rev-vdW-DF2 run on COS [R3m], at 1.5 GPa finished: cell volume per atom = 17.9 A^3/atom
r2SCAN with spin–orbit coupling run on CuBe2GaSe4 [I-42m, no. 121], conduction-band electrons finished: thermopower at 600 K for a doping level of 1e+18 cm⁻³ = -566 μV/K, thermopower at 600 K for a doping level of 1e+19 cm⁻³ = -372 μV/K, thermopower at 600 K for a doping level of 1e+20 cm⁻³ = -199 μV/K, thermopower at 600 K for a doping level of 1e+21 cm⁻³ = -82 μV/K